Simulation summary

According to r²SCAN+rVV10, tetragonal BaAc2S4 [I-42d] has a unit cell volume of 758.2 Å³ and a number of formula units Z of 4.
At the r2SCAN level, GdHf2O5F [Imm2] shows a conventional cell volume of 212.4 Å³, a number of formula units Z of 2 and a volume per atom of 11.80 Å³.
According to PBEsol, thortveitite-type manganese pyrovanadate has a volume of the conventional unit cell of 264.5 Å³ and a number of atoms in the cell of 22.
According to r²SCAN+D3(BJ), triclinic C10H14N4O3 [P-1] (remark: doubtful: the cell isn't fully relaxed) has a conventional cell volume of 569.2 Å³ and a number of atoms in the cell of 62.
At the PBE level, tetragonal zircon BiVO4 [I41/amd] shows a volume of the conventional unit cell of 354.7 Å³ and a number of formula units Z of 4.
According to SevenNet-l3i5 (machine-learned potential), Y3GeSe2 [C2/m] has a volume of the unit cell of 299.1 Å³, a number of atoms in the cell of 12 and a volume per atom of 24.92 Å³.
According to PBEsol, tetragonal Ta4WV [P4/mmm] has a volume of the unit cell of 99.25 Å³ and a number of formula units Z of 1.
According to r²SCAN+U, monoclinic Cs3Cu5Mg3F24 [Cm] has a unit-cell volume (70 atoms) of 1044 Å³.
At the r2SCAN level, orthorhombic K2Cu3US5 [Cmcm] shows a unit cell volume (44 atoms) of 967.6 Å³.
At the PET-OMat-S (machine-learned potential) level, orthorhombic Zn2Cd2S3Se [Pmm2] shows a unit cell volume of 191.0 Å³ and a number of formula units Z of 1.
According to r2SCAN, monoclinic RbAlS2 [C2/c] has a unit cell volume (16 atoms) of 456.2 Å³.
At the PBEsol level, Pb4Cd2TeSSe4 [C2] shows a unit-cell volume of 643.4 Å³ and a number of formula units Z of 2.